LaIr2GeP (P4/nmm, #129) was studied in r2SCAN, where its unscreened plasma energy of free electrons equals 3.80 eV, its least unscreened plasma energy over polarisations equals 2.66 eV, its lowest plasmon equals 16.63 eV, its sunlight absorbed by an opaque piece equals 49 %, its daylight through a 10 nm film equals 35 % and its width of hyperbolic range equals 0.00 eV.
TiNiC (P-62m, #189) was studied in r2SCAN, where its unscreened plasma energy of free electrons equals 1.76 eV, its least unscreened plasma energy over polarisations equals 1.48 eV, its lowest plasmon equals 16.03 eV, its sunlight absorbed by an opaque piece equals 48 %, its daylight through a 10 nm film equals 28 % and its width of hyperbolic range equals 0.00 eV.
Within r2SCAN, Mg3Ni2Ga9 (Immm, #71) is found to have a unscreened plasma energy of free electrons of 5.09 eV, a least unscreened plasma energy over polarisations of 4.55 eV, a lowest plasmon of 14.57 eV, a plasmonic quality −ε1/ε2 at 633 nm of 0.22, a sunlight absorbed by an opaque piece of 33 % and a daylight through a 10 nm film of 13 %.
HfTi (Cmcm, #63) was studied in r2SCAN, where its unscreened plasma energy of free electrons equals 3.22 eV, its least unscreened plasma energy over polarisations equals 3.06 eV, its lowest plasmon equals 16.71 eV, its plasmonic quality −ε1/ε2 at 633 nm equals 0.11, its sunlight absorbed by an opaque piece equals 40 % and its daylight through a 10 nm film equals 19 %.
ScMgRuPd (P4mm) was studied in r2SCAN, where its unscreened plasma energy of free electrons equals 4.61 eV, its least unscreened plasma energy over polarisations equals 4.16 eV, its lowest plasmon equals 8.99 eV, its plasmonic quality −ε1/ε2 at 633 nm equals 0.51, its sunlight absorbed by an opaque piece equals 40 % and its daylight through a 10 nm film equals 34 %.
Within r2SCAN, BaRhIrAs2 (I-4m2) is found to have a unscreened plasma energy of free electrons of 4.07 eV, a lowest plasmon of 13.67 eV, a sunlight absorbed by an opaque piece of 54 %, a daylight through a 10 nm film of 36 %, a width of hyperbolic range of 0.00 eV and a mean interband ε2 from 800 to 2500 nm of 15.
MgPtZn (P-6m2) was studied in r2SCAN, where its unscreened plasma energy of free electrons equals 7.31 eV, its least unscreened plasma energy over polarisations equals 5.10 eV, its lowest plasmon equals 13.92 eV, its plasmonic quality −ε1/ε2 at 633 nm equals 0.22, its sunlight absorbed by an opaque piece equals 32 % and its daylight through a 10 nm film equals 22 %.
Within r2SCAN, LaCo2Ru (R-3m, #166) is found to have a unscreened plasma energy of free electrons of 2.78 eV, a least unscreened plasma energy over polarisations of 1.45 eV, a lowest plasmon of 9.41 eV, a sunlight absorbed by an opaque piece of 42 %, a daylight through a 10 nm film of 16 % and a width of hyperbolic range of 0.00 eV.
HfTiAl6 (P4/mmm, #123) was studied in r2SCAN, where its unscreened plasma energy of free electrons equals 6.39 eV, its lowest plasmon equals 16.68 eV, its sunlight absorbed by an opaque piece equals 38 %, its daylight through a 10 nm film equals 27 %, its width of hyperbolic range equals 0.00 eV and its mean interband ε2 from 800 to 2500 nm equals 28.
PaSe5 (Cmcm, #63) was studied in r2SCAN+rVV10, where its unscreened plasma energy of free electrons equals 2.04 eV, its least unscreened plasma energy over polarisations equals 0.11 eV, its lowest plasmon equals 15.79 eV, its interband onset equals 0.41 eV, its sunlight absorbed by an opaque piece equals 67 % and its daylight through a 10 nm film equals 51 %.
Sc2Ni4ZnGa3 (P-4m2, #115) was studied in r2SCAN, where its unscreened plasma energy of free electrons equals 4.40 eV, its least unscreened plasma energy over polarisations equals 3.14 eV, its lowest plasmon equals 14.49 eV, its plasmonic quality −ε1/ε2 at 633 nm equals 0.25, its sunlight absorbed by an opaque piece equals 37 % and its daylight through a 10 nm film equals 29 %.
TaNi4Au (F-43m, #216) was studied in r2SCAN, where its unscreened plasma energy of free electrons equals 2.89 eV, its lowest plasmon equals 10.34 eV, its plasmonic quality −ε1/ε2 at 633 nm equals 0.40, its sunlight absorbed by an opaque piece equals 37 %, its daylight through a 10 nm film equals 24 % and its mean interband ε2 from 800 to 2500 nm equals 65.
Within r2SCAN, Ti2CuIn (P4/mmm, #123) is found to have a unscreened plasma energy of free electrons of 3.98 eV, a least unscreened plasma energy over polarisations of 2.88 eV, a lowest plasmon of 14.12 eV, a sunlight absorbed by an opaque piece of 45 %, a daylight through a 10 nm film of 24 % and a width of hyperbolic range of 0.00 eV.
Within r2SCAN, Ti5NbCo4 (P4/mmm, #123) is found to have a unscreened plasma energy of free electrons of 3.69 eV, a least unscreened plasma energy over polarisations of 2.84 eV, a lowest plasmon of 16.52 eV, a sunlight absorbed by an opaque piece of 44 %, a daylight through a 10 nm film of 21 % and a width of hyperbolic range of 0.00 eV.
CuSb2 (P-3m1) was studied in r2SCAN+rVV10, where its unscreened plasma energy of free electrons equals 7.56 eV, its least unscreened plasma energy over polarisations equals 6.96 eV, its lowest plasmon equals 15.91 eV, its plasmonic quality −ε1/ε2 at 633 nm equals 1.1, its sunlight absorbed by an opaque piece equals 21 % and its daylight through a 10 nm film equals 15 %.
Au8Ga2Sn (C2/m) was studied in r2SCAN, where its unscreened plasma energy of free electrons equals 6.10 eV, its least unscreened plasma energy over polarisations equals 5.75 eV, its lowest plasmon equals 10.72 eV, its plasmonic quality −ε1/ε2 at 633 nm equals 1.1, its sunlight absorbed by an opaque piece equals 24 % and its daylight through a 10 nm film equals 25 %.
YRh4In3 (P4/mmm) was studied in r2SCAN, where its unscreened plasma energy of free electrons equals 3.29 eV, its lowest plasmon equals 12.60 eV, its sunlight absorbed by an opaque piece equals 47 %, its daylight through a 10 nm film equals 24 %, its width of hyperbolic range equals 0.00 eV and its mean interband ε2 from 800 to 2500 nm equals 31.
Within r2SCAN, full-Heusler Co2MnAl is found to have a unscreened plasma energy of free electrons of 2.32 eV, a lowest plasmon of 16.99 eV, a sunlight absorbed by an opaque piece of 49 %, a daylight through a 10 nm film of 23 % and a mean interband ε2 from 800 to 2500 nm of 27.
Within r2SCAN, LaYPt2Ge4 (Immm, #71) is found to have a unscreened plasma energy of free electrons of 3.48 eV, a least unscreened plasma energy over polarisations of 2.50 eV, a lowest plasmon of 15.59 eV, a sunlight absorbed by an opaque piece of 49 %, a daylight through a 10 nm film of 25 % and a width of hyperbolic range of 0.00 eV.
Within r2SCAN, PdAu4In2 (Cmmm, #65) is found to have a unscreened plasma energy of free electrons of 5.97 eV, a least unscreened plasma energy over polarisations of 5.48 eV, a plasmonic quality −ε1/ε2 at 633 nm of 0.69, a sunlight absorbed by an opaque piece of 29 %, a daylight through a 10 nm film of 28 % and a width of hyperbolic range of 0.00 eV.
PtSn2Bi2Se2 (C2/m, #12) was studied in r2SCAN+rVV10, where its unscreened plasma energy of free electrons equals 3.33 eV, its least unscreened plasma energy over polarisations equals 2.16 eV, its lowest plasmon equals 15.94 eV, its sunlight absorbed by an opaque piece equals 46 %, its daylight through a 10 nm film equals 19 % and its width of hyperbolic range equals 0.00 eV.
TaAl4 (I4/m, #87) was studied in r2SCAN, where its unscreened plasma energy of free electrons equals 4.23 eV, its least unscreened plasma energy over polarisations equals 3.33 eV, its lowest plasmon equals 17.73 eV, its sunlight absorbed by an opaque piece equals 45 %, its daylight through a 10 nm film equals 13 % and its width of hyperbolic range equals 0.00 eV.
Nb2MnRu (P4/mmm, #123) was studied in r2SCAN, where its unscreened plasma energy of free electrons equals 4.52 eV, its least unscreened plasma energy over polarisations equals 3.73 eV, its lowest plasmon equals 10.73 eV, its sunlight absorbed by an opaque piece equals 40 %, its daylight through a 10 nm film equals 11 % and its width of hyperbolic range equals 0.00 eV.
Within r2SCAN, LaOs4Sb12 (Im-3, #204) is found to have a unscreened plasma energy of free electrons of 1.82 eV, a lowest plasmon of 16.33 eV, a sunlight absorbed by an opaque piece of 53 %, a daylight through a 10 nm film of 20 % and a mean interband ε2 from 800 to 2500 nm of 6.3.
Pt3Au3Te8 (R-3m, #166) was studied in r2SCAN+rVV10, where its unscreened plasma energy of free electrons equals 2.67 eV, its least unscreened plasma energy over polarisations equals 2.61 eV, its lowest plasmon equals 16.89 eV, its sunlight absorbed by an opaque piece equals 49 %, its daylight through a 10 nm film equals 30 % and its width of hyperbolic range equals 0.00 eV.
ScRhIrGa (Pmmm, #47) was studied in r2SCAN, where its unscreened plasma energy of free electrons equals 3.13 eV, its least unscreened plasma energy over polarisations equals 2.75 eV, its lowest plasmon equals 13.91 eV, its sunlight absorbed by an opaque piece equals 45 %, its daylight through a 10 nm film equals 21 % and its width of hyperbolic range equals 0.00 eV.
Y3Ni4Ge4 (Immm, #71) was studied in r2SCAN, where its unscreened plasma energy of free electrons equals 3.79 eV, its least unscreened plasma energy over polarisations equals 3.12 eV, its lowest plasmon equals 15.87 eV, its plasmonic quality −ε1/ε2 at 633 nm equals 0.21, its sunlight absorbed by an opaque piece equals 45 % and its daylight through a 10 nm film equals 41 %.
Within r2SCAN+rVV10, CaMgBi (I4/mmm, #139) is found to have a unscreened plasma energy of free electrons of 1.95 eV, a least unscreened plasma energy over polarisations of 1.88 eV, a lowest plasmon of 12.43 eV, an interband onset of 0.77 eV, a sunlight absorbed by an opaque piece of 56 % and a daylight through a 10 nm film of 25 %.
Within r2SCAN, ZrZn2Ga (P4/mmm, #123) is found to have a unscreened plasma energy of free electrons of 5.05 eV, a least unscreened plasma energy over polarisations of 4.65 eV, a lowest plasmon of 14.90 eV, a sunlight absorbed by an opaque piece of 48 %, a daylight through a 10 nm film of 25 % and a width of hyperbolic range of 0.00 eV.
CePd2Al2 (P4/nmm) was studied in r2SCAN, where its unscreened plasma energy of free electrons equals 4.25 eV, its least unscreened plasma energy over polarisations equals 2.63 eV, its plasmonic quality −ε1/ε2 at 633 nm equals 0.72, its sunlight absorbed by an opaque piece equals 34 %, its daylight through a 10 nm film equals 36 % and its mean interband ε2 from 800 to 2500 nm equals 41.
Sc3MgAg4 (P4/mmm, #123) was studied in r2SCAN, where its unscreened plasma energy of free electrons equals 4.85 eV, its least unscreened plasma energy over polarisations equals 4.76 eV, its lowest plasmon equals 11.01 eV, its plasmonic quality −ε1/ε2 at 633 nm equals 0.35, its sunlight absorbed by an opaque piece equals 39 % and its daylight through a 10 nm film equals 40 %.
ZrMnIr2 (P4/mmm, #123) was studied in r2SCAN, where its unscreened plasma energy of free electrons equals 4.41 eV, its lowest plasmon equals 13.97 eV, its sunlight absorbed by an opaque piece equals 45 %, its daylight through a 10 nm film equals 15 % and its mean interband ε2 from 800 to 2500 nm equals 24.